Simulation summary

K3UI2Br6 in C2/m | r2SCAN+U | volume of the unit cell 1005 Å³ | number of atoms in the cell 24
As4EuRu4Sr in P4/mmm | r²SCAN | volume of the unit cell 193.7 Å³ | number of atoms in the cell 10 | volume per atom 19.37 Å³
SnGe8C in R3m | GGA-PBEsol | volume of the unit cell (hexagonal axes, Z = 3) 650.9 Å³
GeTiV in Pmm2 | r²SCAN | volume of the unit cell 89.89 Å³ | number of formula units Z 2 | volume per atom 14.98 Å³
FeTe3V in P21/m | r2SCAN+rVV10 | volume of the unit cell 258.6 Å³ | number of atoms in the cell 10
Fe8Hf3Nb in P3m1 | GGA-PBE | volume of the unit cell 166.3 Å³ | number of formula units Z 1
AgAt2Li in P-421m | r²SCAN | volume of the unit cell (Z = 2) 256.2 Å³ | volume per atom 32.03 Å³
ordered Zr0.5Ti0.5IrSb in Pm | r²SCAN | volume of the unit cell 485.0 Å³ | number of atoms in the cell 24 | volume per atom 20.21 Å³